Computed values

CdGa2Br2Cl2 in C2/m was studied in r²SCAN+rVV10, where its electron occupation of the 4d subshell per cadmium atom equals 10, its occupied Cd 4d band center relative to the valence band maximum equals -7.77 eV, its electron occupation of the 4s subshell per gallium atom equals 1.9, its occupied Ga 4s band center relative to the valence band maximum equals -2.72 eV, its electron occupation of the 4p subshell per gallium atom equals 0.9 and its electron occupation of the 4p subshell per bromine atom equals 5.5. the InAs/Al0.4375Ga0.5625As0.0625Sb0.9375 heterojunction, coherently strained to (001)-oriented InAs was studied in HSE06 + spin-orbit coupling, where its CBO (Al0.4375Ga0.5625As0.0625Sb0.9375 − InAs) equals 1.24 eV, its VBO (InAs − Al0.4375Ga0.5625As0.0625Sb0.9375) equals -0.404 eV, its computed energy gap of InAs equals 0.300 eV and its computed energy gap of Al0.4375Ga0.5625As0.0625Sb0.9375 equals 1.13 eV. Within HSE06 hybrid DFT, Ni3MgO4 in P4/mmm, tetragonal is found to have a mean free path above which phonons carry half of the heat at 300 K (Boltzmann transport, HSE06) of 225.6 nm and a four-phonon scattering fraction for heat-carrying phonons at 300 K (BTE, HSE06) of 5.9 %. In the lab, Al2Zr (P63/mmc) shows a density of 4.561 g/cm³ (X-ray density). C14 Al2Zr in P63/mmc, hexagonal was studied in r2SCAN meta-GGA, where its shear modulus of elasticity equals 99.3 GPa, its Young's modulus (Y) equals 234 GPa, its Poisson's ratio equals 0.18, its theoretical density equals 4.57 g/cm³, its incompressibility K equals 122 GPa and its universal elastic anisotropy index equals 0.02. Within r²SCAN+rVV10, CuKS in Pnma, orthorhombic is found to have a zz component of the K electric-field-gradient tensor in its principal axis system of -1.37 ×10²¹ V/m², a (Vxx − Vyy)/Vzz at the K site of 0.20, a K quadrupolar coupling magnitude of 1.99 MHz, a highest NQR transition frequency for K of 1.00 MHz, a zz component of the Cu electric-field-gradient tensor in its principal axis system of -9.38 ×10²¹ V/m² and a (Vxx − Vyy)/Vzz at the Cu site of 0.05. N-type carriers in olivine-type ScLiSiO4 was studied in HSE06 + spin-orbit coupling, where its S at carrier concentration 1e+18 cm⁻³ and T = 600 K equals -719 uV/K, its S at carrier concentration 1e+19 cm⁻³ and T = 600 K equals -521 uV/K, its S at carrier concentration 1e+20 cm⁻³ and T = 600 K equals -330 uV/K and its S at carrier concentration 1e+21 cm⁻³ and T = 600 K equals -172 uV/K. CrAl3Mg2S8 in R-3m, rhombohedral (at 600 kelvin) was studied in r2SCAN meta-GGA, where its phonon frequency below which 50% of the heat is carried for a grain size of 100 nm equals 88 cm⁻¹ and its phonon frequency below which 90% of the heat is carried for a grain size of 100 nm equals 254 cm⁻¹. Within MACE-MPA-0 (machine-learned potential), Zn3CdMgSSe4 in Cm, monoclinic is found to have an E_f of -0.82 eV atom⁻¹. When Pb2TeO5 (C2/c) is measured, the density is 8.806 g/cm³ (ottoite, calculated from X-ray cell). Within r2SCAN meta-GGA, Pb2TeO5 in C2/c, monoclinic is found to have a shear modulus of elasticity of 35.3 GPa, a Young's modulus (Y) of 92.4 GPa, a Poisson's ratio of 0.31, a theoretical density of 8.70 g/cm³, an incompressibility K of 78.0 GPa and a universal elastic anisotropy index of 0.91. GaPtNd in Pnma, orthorhombic was studied in r2SCAN meta-GGA, where its electron occupation of the 4p subshell per gallium atom equals 2.2 and its EF-referenced center of mass of the occupied Ga 4p partial DOS equals -2.75 eV. Within r²SCAN+rVV10, ordered NpBr0.5Cl2.5 in Pm, monoclinic is found to have a conduction-band density-of-states effective mass of 33 m₀, an effective DOS Nc (T = 300 K) of 4.8e+21 cm^-3, an energy separation to the next conduction band of the same spin of 0.00 eV, a mdh* of 32 m₀, a valence band effective density of states Nv at 300 K of 4.5e+21 cm^-3 and a splitting between the top valence band and the next same-spin band of 0.00 eV. Within G₀W₀@r²SCAN, FeB-type TiSi is found to have an excited-electron lifetime at 2 eV from one-shot GW of 6.1 fs, an inelastic mean free path (IMFP) of 2 eV electrons from G₀W₀ of 1.1 nm, an inelastic mean free path (IMFP) of 5 eV electrons from G₀W₀ of 0.5 nm, a G0W0 hole lifetime at 2 eV of 7.6 fs and a G0W0 hole inelastic mean free path at 2 eV of 2.1 nm. Co2Cu3Mo in P-6m2, hexagonal (in the MoRu3Co2 lattice) was studied in mBEEF, where its density of electronic states g(E) within roughly 0.2 eV on either side of the Fermi level equals 0.662 states/eV per atom, its spin polarization near the Fermi level equals -33.04 % and its maximum local spin moment equals 1.956 Bohr magnetons. Within r2SCAN meta-GGA, sternbergite (AgFe2S3) in Cmce is found to have an avg. Bader charge (Ag) of 0.50 e, an avg. Bader charge (Fe) of 1.07 e and an avg. Bader charge (S) of -0.88 e. BiPd2BaSb in P21/m, monoclinic was studied in r²SCAN+rVV10, where its bare intraband plasma frequency ħω_p equals 3.93 eV, its smallest principal value of unscreened ħω_p equals 1.92 eV, its lowest plasmon energy ħω_pl equals 11.78 eV, its −Re(ε)/Im(ε) at a wavelength of 633 nm equals 0.71, its absorptance averaged over the solar spectrum in the opaque limit equals 42 % and its luminous transmittance of a 10 nm thick film equals 56 %. Within r2SCAN meta-GGA, Sr2AcSbO6 in P21/c is found to have a zz component of the Sb electric-field-gradient tensor in its principal axis system of -1.78 ×10²¹ V/m², a (Vxx − Vyy)/Vzz at the Sb site of 0.90, a Sb quadrupolar coupling magnitude of 23.4 MHz and a highest NQR transition frequency for Sb of 6.28 MHz. Within r²SCAN+U, CrMg2F6 in P42/mnm, tetragonal is found to have a total magnetic moment per atom of 0.44 Bohr magnetons per atom. AgF2 in Pbcn, orthorhombic (at 300 kelvin) was studied in r²SCAN+rVV10, where its third-order force as a percentage of the second-order force for classical thermal displacements equals 24, its Γ_4ph as a percentage of Γ_total for heat-carrying phonons equals 12 and its percent of lattice heat conduction due to interband phonon tunneling equals 22. Ga2FeSe4 in I-4, tetragonal was studied in r2SCAN meta-GGA, where its ratio of bulk to shear moduli (K/G) equals 2.37, its speed of sound (longitudinal) equals 3.61 km/s, its transverse sound velocity equals 1.87 km/s, its Debye sound velocity vD equals 2.10 km/s, its Debye temp. equals 215 K and its κ_min equals 0.49 W/m·K. Within r²SCAN with HSE06 band edges, interstitial hafnium in HfBa2O4 in I4/mmm, tetragonal (remark: further charges may be stable) is found to have a (2+/4+) level relative to the valence band maximum of 3.96 eV, a (2+/4+) level's depth below the conduction band minimum of 0.89 eV, a (+/2+) level relative to the valence band maximum of 4.65 eV and a (+/2+) level's depth below the conduction band minimum of 0.21 eV. Within r2SCAN meta-GGA, TiZr2As2 in P4/mbm, tetragonal is found to have a plasma frequency ωp of 2.41 eV, an rms Fermi velocity ⟨v_F²⟩^(1/2) of 3.42 ×10⁵ m/s, an electrical resistivity times electron MFP of 31.3 ×10⁻¹⁶ Ω m², a minimum plasma frequency of 2.31 eV, a ħω_p (max) of 2.45 eV and a figure of merit ρλ along the optimal transport axis of 30.9 ×10⁻¹⁶ Ω m². Within r2SCAN meta-GGA, V4La3SrO16 in P-4m2, tetragonal is found to have a one-dimensional rms displacement of Sr atoms at 0 K of 0.040 Å, a one-dimensional rms displacement of La atoms at 0 K of 0.035 Å, a one-dimensional rms displacement of V atoms at 0 K of 0.040 Å and a one-dimensional rms displacement of O atoms at 0 K of 0.065 Å. Within HSE06 hybrid DFT, C11H20AuClN2 in C2/c, monoclinic is found to have a computed VBM–CBM gap of 5.30 eV. Within r2SCAN meta-GGA, ReZnSr2O6 in I4/m, tetragonal is found to have a Zn quadrupolar coupling magnitude of 2.47 MHz, a highest NQR transition frequency for Zn of 0.703 MHz, a zz component of the Re electric-field-gradient tensor in its principal axis system of 16.2 ×10²¹ V/m², a (Vxx − Vyy)/Vzz at the Re site of 0.53, a Re quadrupolar coupling magnitude of 758 MHz and a highest NQR transition frequency for Re of 217 MHz. K3IrO4 in I4/mmm was studied in r2SCAN meta-GGA, where its energy above the ground-state hull equals 0.0 meV per atom, its cohesion energy equals 4.02 eV atom⁻¹, its theoretical density equals 4.42 g/cm³, its heat of formation with spin-orbit effects included equals -1.393 eV atom⁻¹ and its E_coh (SOC) equals 3.93 eV atom⁻¹. Cs2Pd3Te4 in Fmmm was studied in HSE06 hybrid DFT, where its computed smallest direct gap equals 1.36 eV, its computed Eg (with SOC) equals 1.12 eV and its computed lowest direct bandgap including spin-orbit interaction equals 1.33 eV. Within r2SCAN meta-GGA, SnCrZnS4 in Imma, orthorhombic is found to have a bulk modulus of 76 GPa. L21 GaNi2Ta was studied in r2SCAN meta-GGA, where its lowest ω_opt(Γ) (< 0 if imaginary) equals 140.3 cm⁻¹. Sn4Cu2NbZr in P4mm, tetragonal was studied in r2SCAN meta-GGA, where its bare intraband plasma frequency ħω_p equals 2.53 eV, its smallest principal value of unscreened ħω_p equals 1.76 eV, its lowest plasmon energy ħω_pl equals 15.75 eV, its absorptance averaged over the solar spectrum in the opaque limit equals 44 %, its luminous transmittance of a 10 nm thick film equals 16 % and its energy width ΔE of the hyperbolic window equals 0.00 eV. Within r²SCAN+rVV10 shifted to the HSE06 gap, CdNaCsS2 in I-4m2, tetragonal is found to have a refractive index extrapolated to infinite wavelength of 2.09, a high-frequency dielectric constant of 4.36, a real part of the complex refractive index at 589 nm of 2.20, a long-wavelength Δn of 0.040, a birefringence (λ = 589 nm) of 0.042 and an Abbe number Vd of 11. Within r2SCAN meta-GGA, Pd10LaSr in Pmmm, orthorhombic is found to have a ρ × λ (worst axis) of 18.7 ×10⁻¹⁶ Ω m². Within r2SCAN meta-GGA, Au2CaBaP2 in P-3m1, trigonal is found to have a Ba 5d projected DOS at the Fermi level (states/eV per Ba atom) of 0.24, a Ca 3d projected DOS at the Fermi level (states/eV per Ca atom) of 0.025, an Au 5d projected DOS at the Fermi level (states/eV per Au atom) of 0.018 and a P 3p projected DOS at the Fermi level (states/eV per P atom) of 0.047.